DFT results

When alpha-SnO (space group P4/nmm) is calculated with r2SCAN, the cell volume V is 71.60 Å³ and the number of formula units Z is 2.
When In4AlP4Sb (space group Cm) is calculated with MACE-MPA-0 (machine-learned potential), the cell volume V is 538.4 Å³, the number of formula units Z is 2 and the volume per atom is 26.92 Å³.
When CuInO2 (space group P3m1) is calculated with PBE, the cell volume V is 57.53 Å³, the number of atoms in the cell is 4 and the volume per atom is 14.38 Å³.
When MgScIrPt (space group F-43m) is calculated with mBEEF, the cell volume V is 252.9 Å³ and the number of atoms in the cell is 16.
When BeCuGaSe3 (space group Cc) is calculated with HSE06, the cell volume V is 487.3 Å³, the number of atoms in the cell is 24 and the volume per atom is 20.30 Å³.
When Sc3InGa2Al4N10 (space group C2) is calculated with r2SCAN, the cell volume V (40 atoms) is 489.8 Å³.
We ran PBEsol on Pd6In2B (space group P6_3mc) and found that its cell volume V is 267.1 Å³ and its number of formula units Z is 2.
We ran PET-OMat-S (machine-learned potential) on AgSbS (space group C2/m) and found that its cell volume V is 305.4 Å³, its number of atoms in the cell is 12 and its volume per atom is 25.45 Å³.
When layered perovskite Sr2MoO4 (space group I4/mmm) is calculated with r2SCAN, the cell volume V (Z = 2) is 197.0 Å³.
When ZrCo2Ga Heusler alloy is calculated with r2SCAN, the cell volume V (16 atoms) is 219.7 Å³ and the volume per atom is 13.73 Å³.
When MnIrPt6 (space group I4/mmm) is calculated with PBEsol, the cell volume V is 235.1 Å³ and the number of atoms in the cell is 16.
We ran r2SCAN on Hf3Ni2Ru2Si4 (space group Imm2) and found that its cell volume V is 323.2 Å³ and its number of formula units Z is 2.
When Ca2LaFeO6 (space group Fm-3m) is calculated with PBEsol (remark: not the ground state), the cell volume V (Z = 4) is 541.2 Å³.
When DyZr3N2 (space group Imm2) is calculated with r2SCAN, the cell volume V is 208.2 Å³ and the number of atoms in the cell is 12.
When ScFeNi2C (space group P4/mmm) is calculated with r2SCAN, the cell volume V (Z = 1) is 57.30 Å³.
We ran SevenNet-0+D3(BJ) (machine-learned potential) on Cu4Ge2Se5S (space group P1) and found that its cell volume V is 248.2 Å³ and its number of formula units Z is 1.
When K2Hg(CN)4 (space group Fd-3m) is calculated with LDA, the cell volume V is 1922 Å³ and the number of formula units Z is 8.
We ran r²SCAN+D4 on AuCN (space group R3m) and found that its cell volume V (hexagonal axes, 9 atoms) is 166.0 Å³ and its volume per atom is 18.44 Å³.
When CrMo4 (space group R-3m) is calculated with PET-OMat-S (machine-learned potential), the cell volume V (hexagonal axes) is 224.9 Å³, the number of atoms in the cell is 15 and the volume per atom is 15.00 Å³.
When Ba2Sr5Sb3O2 (space group I4/mmm) is calculated with r²SCAN+rVV10, the cell volume V (24 atoms) is 724.1 Å³.
We ran PBEsol on TiAl2 (space group C2/m) and found that its cell volume V (Z = 8) is 374.6 Å³ and its volume per atom is 15.61 Å³.
We ran r²SCAN+D3(BJ) on PS2 (space group C2/m) and found that its cell volume V is 253.5 Å³, its number of formula units Z is 4 and its volume per atom is 21.13 Å³.
When CsMnI3 (space group P6_3/mmc) is calculated with PW91+U, the cell volume V is 433.8 Å³ and the number of formula units Z is 2.
We ran PBEsol on TiPtSi2 (space group Pmmm) and found that its cell volume V is 55.69 Å³ and its number of atoms in the cell is 4.
When In4PAs2Sb (space group Amm2) is calculated with GFN1-xTB (tight binding), the cell volume V is 460.2 Å³ and the number of formula units Z is 2.
We ran WC on K4NaCl5 (space group R-3m) and found that its cell volume V (hexagonal axes, 30 atoms) is 870.5 Å³.
When Ta4W2CN5 (space group Pm) is calculated with PET-OMat-S (machine-learned potential), the cell volume V (Z = 1) is 136.8 Å³.
We ran r2SCAN on In4GaSc3N8 (space group P3m1) and found that its cell volume V is 234.8 Å³, its number of formula units Z is 1 and its volume per atom is 14.67 Å³.
We ran PBEsol on CaPbHf2O6 (space group Imm2) and found that its cell volume V (Z = 2) is 264.9 Å³.
We ran PBEsol on Cu2HfS3 (space group P2_1/m) and found that its cell volume V is 219.6 Å³, its number of formula units Z is 2 and its volume per atom is 18.30 Å³.
When LaIr4B4 (space group P42/n) is calculated with PBEsol, the cell volume V is 232.0 Å³ and the number of formula units Z is 2.
When SrCo2As2 (space group I4/mmm) is calculated with r2SCAN, the cell volume V (Z = 2) is 180.9 Å³ and the volume per atom is 18.09 Å³.